DFT results

Within r²SCAN, Fe2Co (P4/mmm) is found to have a plasma frequency of 6.34 eV, a r.m.s. Fermi speed of 6.84 ×10⁵ m/s, a product of electrical resistivity ρ and carrier mean free path λ of 11.0 ×10⁻¹⁶ Ω m², a lowest free-carrier plasma energy of 6.33 eV, a maximum Drude plasma frequency of 6.35 eV and a ρλ along the most favorable axis of 10.5 ×10⁻¹⁶ Ω m².
Within PBEsol+DMFT, CoAl<sub>2</sub>SO<sub>8</sub> (Cmmm) (biaxial ε<sub>∥</sub> = -0.8%, (001) plane) is found to have a maximum PM-phase persistent d-shell moment of 0.947 μ_B and a max. instantaneous d moment of 1.504 μ_B.
Within HSE06, NdPaC<sub>2</sub> (I4<sub>1</sub>/amd) (remark: 4f levels left out) is found to have a computed band gap of 0.00 eV.
Within r2SCAN shifted to the HSE06 gap, BaMgZnO3 (Cmcm) is found to have a direct optical absorption onset E<sub>onset</sub> at 1 μm⁻¹ of 4.72 eV, a computed excess of the optical onset over the energy gap of 0.80 eV, a direct optical absorption onset E<sub>onset</sub> at 10 μm⁻¹ of 5.27 eV, a direct optical absorption coefficient α at λ = 589 nm of 0.00 per μm and a photovoltaic efficiency limit of a 0.5 μm film from direct optical transitions of 0.0 %.
the Ti<sub>4</sub>Mo (010) surface (P2<sub>1</sub>/m) (d<sub>slab</sub> = 8.7 Å) was studied in r²SCAN, where its ⟨d<sub>NN</sub>⟩ equals 2.572 Å, its geometric slab thickness excluding atomic radii equals 6.701 Å and its closest atom–atom distance equals 2.509 Å.
A self-trapped electron polaron in K<sub>3</sub>(CO<sub>3</sub>)F (R-3c) was studied in r²SCAN, where its polaron binding energy equals 1.15 eV, its energy level below the conduction band minimum equals 3.78 eV, its lattice deformation energy equals 2.63 eV and its hopping energy barrier E<sub>hop</sub> equals 1.02 eV.
Within PET-MAD-S 1.6 (machine-learned potential), Ga<sub>2</sub>B<sub>2</sub>P<sub>3</sub>Sb (R3m) is found to have a polycrystalline shear modulus in the Voigt-Reuss-Hill approximation of 69.58 GPa, a VRH-averaged elastic modulus E of 169.9 GPa, a C<sub>11</sub> of 202.1 GPa, a C<sub>12</sub> of 55.68 GPa, a C<sub>13</sub> of 39.73 GPa and a C<sub>33</sub> of 240.1 GPa.
Within r²SCAN, Y<sub>3</sub>FeCo<sub>6</sub>Ni<sub>2</sub> (R-3m) is found to have a worst-axis ρ<sub>0λ</sub> of 16.4 ×10⁻¹⁶ Ω m² and a spin polarization of the current of 40 %.
Ba<sub>2</sub>ZnTeO<sub>6</sub> (Fm-3m) was studied in r2SCANh, where its ε<sub>inf</sub> equals 4.02, its frequency of the lowest-lying optic mode at the zone centre equals 127 cm^-1 and its maximum phonon frequency ω<sub>max</sub> at Γ (with NAC) equals 723 cm^-1.
Measurements on Al0.5In0.5P (alloy, F-43m) find a smallest direct gap of 2.61 eV (film, 6e+17 carriers per cm³, p-type cladding layer in laser structure, photoreflectance). Within evGW0@r2SCAN, InAlP<sub>2</sub> (R3m) (biaxial ε<sub>∥</sub> = +1%, (11-20) plane) is found to have a computed band gap of 1.98 eV.
Within r2SCAN+rVV10, Si<sub>3</sub>N<sub>4</sub>(10-10) [P6<sub>3</sub>/m] with a ScAl<sub>3</sub>(111) [Pm-3m] overlayer is found to have a shortest nearest-neighbor distance across the interface of 1.91 Å and an interface dipole of -0.512 eV.
Within r²SCAN, K3Y2AcO6 (C2/m) is found to have a cell volume per atom of 17.4 Å3/atom.
Experiment gives YCo5 (P6/mmm) a density of 7.618 g/cm³ (CaCu5 type, X-ray density). Within r²SCAN, YCo<sub>5</sub> (P6/mmm) is found to have a mass per unit volume of 7.72 g/cm^3, a decomposition energy (negative if stable) of 23 meV per atom and a cohesive energy E<sub>c</sub> of 4.68 eV atom⁻¹.
Within PET-OMat-S (machine-learned potential), In<sub>2</sub>Ga<sub>5</sub>As<sub>6</sub>Sb (R3m) is found to have a cell volume per atom of 26.4 Å3/atom.
CsCuSb<sub>2</sub>Cl<sub>8</sub> (P-1) was studied in r2SCAN+rVV10, where its computed minimum vertical gap between the valence and conduction bands equals 1.36 eV and its computed energy gap including spin-orbit interaction equals 1.30 eV.
the amorphous HfO<sub>2</sub>–crystalline W<sub>3</sub>Mo interface was studied in r²SCAN (remark: a learned potential made the glass), where its vacuum work function of the separated metal slab equals 4.691 eV and its unrelaxed work of separation equals 2.479 J/m².